We ran r2SCAN on Ta₅ScC₄ [C2/m] and found that its shortest Ta–C distance is 2.15 Å and its shortest Sc–C distance is 2.24 Å.
We ran r²SCAN+rVV10 on C₁₄H₈Cl₂N₂O₄ [P-1] and found that its shortest H–O distance is 1.03 Å, its shortest C–H distance is 1.08 Å, its shortest C–O distance is 1.22 Å, its shortest C–N distance is 1.31 Å, its shortest C–C distance is 1.36 Å and its shortest C–Cl distance is 1.71 Å.
We ran r2SCAN on MoTi₈Sb₂ [Immm] and found that its shortest Ti–Mo distance is 2.47 Å, its shortest Ti–Ti distance is 2.78 Å and its shortest Ti–Sb distance is 2.85 Å.
We ran r²SCAN+U on V₅O₁₂ [C2] and found that its shortest V–O distance is 1.63 Å.